[r2SCAN meta-GGA] Sc3YB8 in P6/mmm, no. 191: unit cell volume = 126.5 Å³, number of atoms in the cell = 12
[PET-OMat-S (machine-learned potential)] CoTa5Si2 in P-4m2, no. 115: unit cell volume (Z = 1) = 127.3 Å³
[SevenNet-l3i5 (machine-learned potential)] In2AlGa3Sb3As3 in P1, no. 1: unit cell volume (12 atoms) = 344.8 Å³
[HSE06 hybrid DFT] Y2SiS in I41/amd, no. 141: unit cell volume = 369.9 Å³, number of atoms in the cell = 16, volume per atom = 23.12 Å³
[rev-vdW-DF2] RbCuO in Cmcm: unit cell volume (Z = 4) = 283.1 Å³, volume per atom = 23.59 Å³
[PET-MAD (a learned potential that was trained on r2SCAN), at its own relaxed structure and not DFT's] otavite (CdCO3): unit cell volume (hexagonal axes, Z = 6) = 344.7 Å³
[r2SCAN meta-GGA] Ba2PbIrO6 in C2/m: unit cell volume (20 atoms) = 318.4 Å³, volume per atom = 15.92 Å³
[HSE12s] Sn3CGe2 in I-4m2, no. 119: unit cell volume = 285.5 Å³, number of atoms in the cell = 12
[TPSS] InP in P42/mnm: unit cell volume (8 atoms) = 222.4 Å³
[TPSS] Al3BN4 in P-43m: unit cell volume (8 atoms) = 74.56 Å³
[r2SCAN+U] Rh2AlFeO6 in Pmma, no. 51: unit cell volume = 204.6 Å³, number of formula units Z = 2
[PET-OMAD-S (machine-learned potential)] IrCuZn4 in P4/mmm: unit cell volume = 95.56 Å³, number of atoms in the cell = 6
[MACE-MPA-0 (machine-learned potential)] CaSnF6 in R-3 (remark: doubtful): unit cell volume (hexagonal axes) = 469.8 Å³, number of atoms in the cell = 24, volume per atom = 19.58 Å³
[MEAM (force field)] Al4Co3 in I4/mmm, no. 139 (remark: doubtful: it relaxed to a cell whose proportions differ from the given one's by over 8%): unit cell volume (14 atoms) = 176.0 Å³
[r2SCAN meta-GGA] WSiAs in P4/nmm, no. 129: unit cell volume = 92.59 Å³, number of formula units Z = 2
[DFT (PBEsol)] RaNa4P2 in R-3m, no. 166: unit cell volume (hexagonal axes) = 539.6 Å³, number of formula units Z = 3
[vdW-DF2] AlTa4Ge in I422, no. 97: unit cell volume = 215.4 Å³, number of atoms in the cell = 12, volume per atom = 17.95 Å³
[r2SCAN+rVV10] Li2AgAs in Cmcm: unit cell volume = 280.2 Å³, number of atoms in the cell = 16
[r2SCAN+rVV10] Cd3AsCl3 in Pnma, no. 62: unit cell volume = 748.2 Å³, number of formula units Z = 4, volume per atom = 26.72 Å³
[DFT (PBEsol)] AlNi in P213, no. 198: unit cell volume = 95.88 Å³, number of formula units Z = 4
[PBE+D3(BJ)] ordered MoS0.5Se1.5 in P-3m1, no. 164: unit cell volume = 229.2 Å³, number of atoms in the cell = 12
[SevenNet-l3i5 (machine-learned potential)] MgF2 in Pbcn, no. 60: unit cell volume (12 atoms) = 134.2 Å³, volume per atom = 11.18 Å³
[r2SCAN meta-GGA] Ni5Fe3Mn8 in Pm-3m, no. 221: unit cell volume (Z = 1) = 193.0 Å³
[r2SCAN meta-GGA] Sc8SiAs3Te4 in R-3m, no. 166: unit cell volume (hexagonal axes) = 1102 Å³, number of atoms in the cell = 48
[rigid-ion Morse (force field)] CoCaSi2O6 in C2/c, no. 15: unit cell volume = 451.6 Å³, number of formula units Z = 4
[r2SCAN meta-GGA] PdFe3Sm4O12 in P21/c, no. 14: unit cell volume (Z = 2) = 473.2 Å³
[DFT (PBEsol)] Hf3ZrN4 in P63/mmc: unit cell volume = 184.2 Å³, number of formula units Z = 2
[r2SCAN meta-GGA] Sc3Tb4Se7 in R-3m, no. 166: unit cell volume (hexagonal axes, 42 atoms) = 940.4 Å³
[r2SCAN meta-GGA] Ba6PdPtAu2 in R3: unit cell volume (hexagonal axes) = 1253 Å³, number of atoms in the cell = 30
[DFT (PBEsol)] Ag3Rb2CsAs2 in R-3m, no. 166: unit cell volume (hexagonal axes) = 711.3 Å³, number of atoms in the cell = 24
[HSE06 hybrid DFT] LuAgS2 in I41md: unit cell volume = 341.4 Å³, number of atoms in the cell = 16, volume per atom = 21.34 Å³
[DFT (PBEsol)] CdCuS2 in P3m1: unit cell volume = 81.68 Å³, number of formula units Z = 1